C1 Ga1 Ta1 Zr1 (P-6m2, No. 187) by r²SCAN → worst-axis resistivity scaling figure of merit ρ0 × λ 25.2 ×10⁻¹⁶ Ω m²
Ba1 Ca1 La2 Ni1 (P4/mmm, No. 123) by r²SCAN → mean Bader charge on barium atoms 0.52 e, mean Bader charge on calcium atoms 1.16 e, mean Bader charge on lanthanum atoms 0.21 e, mean Bader charge on nickel atoms -2.11 e
K2SbClF6 (P1) by r²SCAN → electron effective mass mn* (density of states) 0.96 m0, conduction band effective density of states Nc at 300 K 2.4e+19 cm⁻³, gap to the next-higher conduction band 2.96 eV, effective mass (holes) 12 m0, hole density-of-states effective mass 10 m0, VB effective density of states at 300 K 8.4e+20 cm⁻³
Ag1 K2 Sb1 (Cmcm, No. 63) by r²SCAN+rVV10 → 11 component of the elastic stiffness tensor in Voigt notation 42.1 GPa, 12 component of the elastic stiffness tensor in Voigt notation 9.5 GPa, 13 component of the elastic stiffness tensor in Voigt notation 6.8 GPa, 22 component of the elastic stiffness tensor in Voigt notation 39.7 GPa, 23 component of the elastic stiffness tensor in Voigt notation 20.5 GPa, 33 component of the elastic stiffness tensor in Voigt notation 35.6 GPa